| Crystal | Symmetry | System | Method | Absolute Seebeck coefficient S(T = 900 K) at doping level N = 1e+18 cm⁻³ [uV/K] | Absolute Seebeck coefficient S(T = 900 K) at doping level N = 1e+19 cm⁻³ [uV/K] | Absolute Seebeck coefficient S(T = 900 K) at doping level N = 1e+20 cm⁻³ [uV/K] |
|---|---|---|---|---|---|---|
| Zn2Ge3O8 | No. 12 | mobile electrons | HSE06 with spin–orbit coupling | -482 | -287 | -117 |